La₂CuIrO₆ (P2₁/m, no. 11) by r2SCAN+U => nearest-neighbour Cu–O distance 1.94 Å, nearest-neighbour Ir–O distance 2.01 Å, nearest-neighbour La–O distance 2.36 Å
Ru₇Ga₃ (C2/m, no. 12) by r2SCAN+rVV10 => density of electronic states g(E) within roughly 0.2 eV on either side of the Fermi level 0.736 states/eV per atom